Calculated properties

Co1 Ni1 Pt2 Ru2 V2 (space group No. 47), 1 + 1 superlattice by rSCAN -> density of states within about 0.4 eV of the Fermi level 0.867 states/eV per atom
CoInGa2 (space group Cmcm) by r²SCAN -> electrons per atom (filled shells, Co 3d) 8.0, band centre from the Fermi level (filled shells, Co 3d) -1.57 eV, electrons per atom (filled shells, In 5s) 1.1, band centre from the Fermi level (filled shells, In 5s) -5.26 eV, electrons per atom (filled shells, In 5p) 1.8, band centre from the Fermi level (filled shells, In 5p) -4.28 eV
Cs1 O6 Ta1 W1 (space group No. 74) by r²SCAN (remark: has imaginary modes; without LO-TO splitting) -> highest zone-center phonon frequency 957 cm-1
Fe2AlGe (space group P4/mmm) by r²SCAN -> log moment slope with log volume 2.48, hydrostatic bulk modulus 109 GPa
In1 Sc1 Se2 (space group No. 166) by MACE-MPA-0 (machine-learned potential) -> volume 25.9 Å³/atom
Hf0.76Ta0.24O2.12 glass by r2SCAN+rVV10 (remark: a learned potential made the glass) -> density 9.107 g/cm³, Young's modulus 146.824 GPa, mean coordination of the cations 6.360, mean bond length 2.085 Å, formation energy -3.543 eV/atom
La1 O2 Se1 Y1 (space group No. 11), n-type conduction by HSE06+SOC -> Seebeck coefficient at 300 K (doping 1e+18 per cm³) -530 μV/K, Seebeck coefficient at 300 K (doping 1e+19 per cm³) -333 μV/K, Seebeck coefficient at 300 K (doping 1e+20 per cm³) -152 μV/K, Seebeck coefficient at 300 K (doping 1e+21 per cm³) -51 μV/K
FeCuSb2 (space group P-3m1) by r²SCAN -> formation energy 0.09 eV/atom
As2 Ge1 Sc4 Se1 (space group No. 10), (001) face, a half layer of AsSe termination above 2 Sc by r²SCAN -> work function 5.28 eV
Cs2 H4 Zn1 (space group No. 62) by r²SCAN -> electron density of states mass 1.3 m_e, effective density of conduction states at 300 K 3.7e+19 per cm³, distance to the next conduction band 0.00 eV, hole mass 3.4 m_e, hole density of states mass 5.1 m_e, effective density of valence states at 300 K 2.9e+20 per cm³
Pd2 Pt1 Zn5 (space group No. 139) by r²SCAN -> shear modulus 48.3 GPa, Young's modulus 131 GPa, Poisson ratio 0.36, density 10.9 g/cm³, hydrostatic bulk modulus 151 GPa, universal anisotropy index 1.2
Fe1 N1 (space group No. 186) by HSE -> calculated least direct gap 2.42 eV
2H-MoSe2 by r2SCAN+SOC (remark: The undoped crystal's own electrons and holes change the coefficient by 10 μV/K or more up to 10¹⁸ per cm³ at 900 K, and the second set's often at heavier doping and lower temperature too. Those values hang on the gap, and on giving electrons and holes the same relaxation time. r2SCAN usually makes a gap too narrow. HSE06 gives these bands a gap of 1.46 eV) -> undoped conductivity over relaxation time (a, 600 K) 0.00033 ×10¹⁸ per Ω m s, undoped conductivity over relaxation time (a, 900 K) 0.020 ×10¹⁸ per Ω m s, undoped conductivity over relaxation time (c, 600 K) 0.00032 ×10¹⁸ per Ω m s, undoped conductivity over relaxation time (c, 900 K) 0.018 ×10¹⁸ per Ω m s
2H-AlN, point defect Ru_Al by r2SCAN with HSE06 band edges -> emission width at 300 K (hole capture at charge 0) 0.59 eV
C5H5NO (space group P41212), at 6 GPa by r2SCAN+D3(BJ) (remark: doubtful) -> mean electron effective mass 2.04 m_e
Ba2HfTiO6 (space group P4mm), self-trapped hole by r²SCAN -> trapping energy 0.26 eV, level above valence band 1.40 eV, distortion energy 1.14 eV, hopping barrier 0.26 eV